Simulation summary

With r2SCAN+rVV10, we obtain for tetragonal silicon(IV) oxide (SiO2) (space group P4nc) a heat of formation of -3.03 eV per atom. When SiO2 (phase not stated) is measured, the formation enthalpy is -3.147 eV/atom (298 K, crystalline).